Task: estimate the HSE06+D3(BJ) result for Cd2Al2Te4Se (space group P-3m1, no. 164) (remark: doubtful: it includes the strain energy of another functional's geometry).
Answer: enthalpy of formation -0.4 eV/atom

Task: estimate the PET-OMat-S (machine-learned potential) result for IrCoCu2Al6 (space group P3m1).
Answer: enthalpy of formation -0.5 eV/atom

Task: estimate the r²SCAN result for Ca2LaCd2Ge2O8(AsO4) (space group I4_1/acd, no. 142).
Answer: enthalpy of formation -2.3 eV/atom

Q: What does LAK give for CoP2O6 (space group P-31m) (remark: not the ground state; doubtful: it includes the strain energy of another functional's geometry)?
A: The enthalpy of formation is -2.0 eV/atom.

Task: estimate the r²SCAN result for Er3Fe2Ge3 (space group Cmcm, no. 63).
Answer: enthalpy of formation -0.7 eV/atom

Q: What does r²SCAN+U+rVV10 give for NaTlMoBr6 (space group P-31c)?
A: The enthalpy of formation is -1.0 eV/atom.

Task: estimate the MACE-MPA-0 (machine-learned potential) result for YbPdPtPb (space group P4/mmm) (1 + 1 superlattice).
Answer: enthalpy of formation -0.5 eV/atom

Q: What does vdW-DF-cx give for lithium metagermanate (space group Cmc2_1, no. 36)?
A: The enthalpy of formation is -2.0 eV/atom.

Task: estimate the r²SCAN+rVV10 result for TlGdSe2 (space group R-3m, no. 166).
Answer: enthalpy of formation -1.6 eV/atom

Task: estimate the r²SCAN result for Ga5N3Se2S (space group Pmm2, no. 25).
Answer: enthalpy of formation -0.5 eV/atom

Task: estimate the r²SCAN result for Sn3Si5 (space group I-42m).
Answer: enthalpy of formation 0.1 eV/atom

Q: What does r²SCAN give for caesium nitrite (space group Imm2, no. 44)?
A: The enthalpy of formation is -1.0 eV/atom.
In experiments on CsNO2 (Pm-3m), the formation enthalpy is -369.45 kJ/mol (298.15 K).

Task: estimate the r²SCAN+rVV10 result for Ag3In(PO4)2 (space group C2/m, no. 12).
Answer: enthalpy of formation -1.7 eV/atom

Task: estimate the revTPSS result for CaZn2 (space group Imma, no. 74).
Answer: enthalpy of formation -0.2 eV/atom
In experiments on it, the formation enthalpy is -22.5 kcal/mol (298 K).

Q: What does PBE give for zinc-blende boron monophosphide?
A: The enthalpy of formation is -0.4 eV/atom.
Experimentally, it has a formation enthalpy of -29 kcal/mol (cubic, 295 K, from violet phosphorus).

Q: What does rMS-RPBEl give for zircon-type calcium chromate(VI)?
A: The enthalpy of formation is -2.2 eV/atom.
When it is measured, the formation enthalpy is -1379 kJ/mol (298.15 K).

Q: What does r²SCAN give for Co3NiSn2 (space group P2_1/m, no. 11)?
A: The enthalpy of formation is 0.2 eV/atom.

Q: What does r²SCAN+D3(BJ) give for Cu2ZrS3 (space group C2/m, no. 12)?
A: The enthalpy of formation is -1.1 eV/atom.

Q: What does r²SCAN+U give for Ba2MnRuO6 (space group C2/m, no. 12)?
A: The enthalpy of formation is -2.3 eV/atom.

Q: What does LDA give for Hf2CN4 (space group P-3m1, no. 164)?
A: The enthalpy of formation is -1.4 eV/atom.

Task: estimate the r²SCAN result for ScB3O6 (space group Ibam).
Answer: enthalpy of formation -2.9 eV/atom

Q: What does r²SCAN+rVV10 give for rubidium tetraselenotungstate (space group Pnma, no. 62)?
A: The enthalpy of formation is -1.0 eV/atom.

Q: What does r²SCAN+rVV10 give for elemental antimony (space group I-43m, no. 217)?
A: The enthalpy of formation is 0.3 eV/atom.
When Sb (amorphous, IV, explosive) is measured, the formation enthalpy is 2.54 kcal/mol (298 K, relative to crystalline Sb III).

Task: estimate the PBEsol result for Mg3Pd6AgAu2 (space group C2/m).
Answer: enthalpy of formation -0.5 eV/atom